Calculated properties

## AuFeHf<sub>2</sub> [P4/mmm]
r2SCAN results
imaginary dielectric function ε<sub>2</sub> (interband only) at 3 eV: 13
imaginary dielectric function ε<sub>2</sub> (interband only) at 5 eV: 11

## AlNbW<sub>2</sub> [P4<sub>2</sub>/mmc]
PBEsol results
bulk resistivity at room temperature: 52.5 micro-ohm cm